Simulation summary

Formula, Symmetry, Theory, r2SCAN+SOC band gap [eV]
C12H11N3O3, "P-1, triclinic", r2SCAN + spin-orbit coupling, 2.65
TlK3Rb2F6, "C2/m, monoclinic", r2SCAN + spin-orbit coupling, 4.28
C3H9Cl4SSb, "C2/c, monoclinic", r2SCAN + spin-orbit coupling, 3.12